Formula, Space group, Method, Result
orthorhombic Sr2MgGa7, "C222, no. 21", PET-MAD-S 1.6 (machine-learned potential), unit-cell volume 425.8 Å³; number of formula units Z 2
tetragonal FeNi5Al2, "I4/mmm, no. 139", PET-OMat-S (machine-learned potential), conventional cell volume 183.2 Å³; number of atoms in the cell 16
trigonal Rh3Zn2Ga, "P-3m1, no. 164", r2SCAN, unit-cell volume 160.0 Å³; number of atoms in the cell 12; volume per atom 13.33 Å³
triclinic Cu(NO3)2·6H2O, "P-1, no. 2", r2SCAN+U+rVV10, volume of the unit cell 443.3 Å³; number of atoms in the cell 54; volume per atom 8.210 Å³
tetragonal BaPbO3, "I4/mcm, no. 140", PBEsol, cell volume (Z = 4) 312.4 Å³; volume per atom 15.62 Å³
Mo2S3Te, Pm, HSE06+D3(BJ), conventional cell volume (6 atoms) 110.0 Å³
orthorhombic SrPbCuO2F2, "Cmcm, no. 63", HSE06, unit cell volume (Z = 4) 415.9 Å³; volume per atom 14.85 Å³
CoInTiS3, P21/m, r2SCAN+rVV10, unit-cell volume 237.2 Å³; number of atoms in the cell 12; volume per atom 19.77 Å³
orthorhombic BNH5Br, "Cmc21, no. 36", LDA, unit cell volume (Z = 4) 302.3 Å³; volume per atom 9.448 Å³
tetragonal TiWOs, "P4mm, no. 99", r2SCAN, volume of the conventional unit cell (Z = 2) 90.78 Å³
cubic YRhZn4, "F-43m, no. 216", PBEsol, unit cell volume (24 atoms) 363.1 Å³; volume per atom 15.13 Å³
tetragonal MnRh5Ni2, "I4/mmm, no. 139", PET-OMat-S (machine-learned potential), unit-cell volume 209.7 Å³; number of atoms in the cell 16